- BeCdS₅Zn₃ [P1]: GGA-PBE conventional cell volume (Z = 1) 198.5 Å³
- F₄₈RuSb₇Te₁₆ [P1]: r2SCAN+rVV10 conventional cell volume 1325 Å³, number of atoms in the cell 72, volume per atom 18.40 Å³
- FH₂Sc [P4/mmm]: r²SCAN conventional cell volume 60.55 Å³, number of formula units Z 1
- SiO2 [P6322]: r²SCAN conventional cell volume (Z = 4) 188.1 Å³
- BaHgSe2 [Pca21]: r2SCAN+rVV10 conventional cell volume (Z = 4) 494.9 Å³
- Li₂Se₃Sn₂ [C2/c]: r²SCAN conventional cell volume (Z = 4) 705.6 Å³
- Ga7P2Bi4Sb [R3m]: GGA-PBEsol conventional cell volume (hexagonal axes) 1165 Å³, number of formula units Z 3
- Ca₄GeI₄ [C2/m]: r2SCAN+rVV10 conventional cell volume 625.1 Å³, number of atoms in the cell 18
- Rh₆TiV [Fm3̄m]: r²SCAN conventional cell volume 437.8 Å³, number of atoms in the cell 32
- CrHfNi₆ [Pmm2]: r²SCAN conventional cell volume (8 atoms) 94.83 Å³, volume per atom 11.85 Å³
- 3C-CSi: r2SCAN+rVV10 conventional cell volume 82.48 Å³, number of formula units Z 4
- CaCuGe₂Mn [I4̄m2]: HSE conventional cell volume 188.3 Å³, number of atoms in the cell 10
- Al₂InN₆Sc₂Y [C2]: GGA-PBE conventional cell volume 274.0 Å³, number of atoms in the cell 24
- Pd₅V [Cmmm]: BEEF-vdW conventional cell volume (Z = 2) 183.4 Å³, volume per atom 15.28 Å³
- TiAg [P4/nmm]: GGA-PBEsol conventional cell volume 65.54 Å³, number of formula units Z 2
- V2MoO8 [P1]: r2SCAN+rVV10 conventional cell volume 163.3 Å³, number of atoms in the cell 11